Computed values

formula  symmetry  method  result
SrCaO2  I41/amd  MACE-MPA-0 (machine-learned potential)  unit cell volume 253.8 Å³; number of atoms in the cell 16; volume per atom 15.86 Å³
Ca2HBr2F  P-4m2  r2SCAN meta-GGA  unit cell volume 122.5 Å³; number of formula units Z 1
Mo3Rh4Ni  Cmm2  r2SCAN meta-GGA  unit cell volume (Z = 2) 225.4 Å³
Ge3Sn  Fm-3m  PET-OMat-S (machine-learned potential)  unit cell volume 346.9 Å³; number of atoms in the cell 16
VAu3  Pm-3m  DFT (PBEsol)  unit cell volume (Z = 1) 66.37 Å³
RbIrS2  P63/mmc  DFT (PBEsol)  unit cell volume (Z = 2) 163.5 Å³
Hg3Ti6N4  P63/mmc  r2SCAN meta-GGA  unit cell volume 345.5 Å³; number of atoms in the cell 26
TlNbS3  Pnma  DFT (PBE)  unit cell volume 483.4 Å³; number of formula units Z 4
Ba2VGa3O8  P21  PBE+U  unit cell volume 465.6 Å³; number of atoms in the cell 28
LiAgCoF6  P42nm  r²SCANh  unit cell volume 211.9 Å³; number of atoms in the cell 18
Y5Si2O12  C2/m  DFT (PBEsol)  unit cell volume (Z = 2) 455.7 Å³
BaLaFe2O6  Fm-3m  r2SCAN meta-GGA  unit cell volume 482.0 Å³; number of atoms in the cell 40
CsZr4N5  R-3m  r2SCAN meta-GGA  unit cell volume (hexagonal axes) 425.4 Å³; number of formula units Z 3; volume per atom 14.18 Å³
HfTiO4  Pc  PET-OMat-S (machine-learned potential)  unit cell volume 132.3 Å³; number of atoms in the cell 12
W2Co5Ir  Amm2  r2SCAN meta-GGA  unit cell volume 193.8 Å³; number of formula units Z 2
Hf3PtTe8  P-3m1  r²SCAN+D3(BJ)  unit cell volume 351.7 Å³; number of formula units Z 1
FeCoNi3  Cmcm  MEAM (force field)  unit cell volume 224.2 Å³; number of atoms in the cell 20; volume per atom 11.21 Å³
Sc20Zr7N26  Fm-3m  r2SCAN meta-GGA  unit cell volume (Z = 4) 2495 Å³
BaLa2Cd  P4mm  r²SCAN+SOC  unit cell volume (Z = 1) 153.8 Å³
Ti3Ir2ZnGa2Al  Amm2  SevenNet-0 (machine-learned potential)  unit cell volume 274.6 Å³; number of formula units Z 2
Ni3GaAl2  P4/mmm  r2SCAN meta-GGA  unit cell volume (6 atoms) 70.74 Å³; volume per atom 11.79 Å³
BaRh2Ge4S6  Pbca  r2SCAN meta-GGA  unit cell volume (52 atoms) 1042 Å³
Li4BaTe3  Cmcm  r2SCAN meta-GGA  unit cell volume 880.0 Å³; number of formula units Z 4
Ag2SiSe3  Cmc21  rMS-RPBEl  unit cell volume (Z = 4) 604.9 Å³